Computed values

[MACE-MPA-0 (machine-learned potential)] Ga2ZnAuLa [I-4m2]: minimum optical phonon frequency ω_min at the Γ point (imaginary modes negative) = 12.57 cm^-1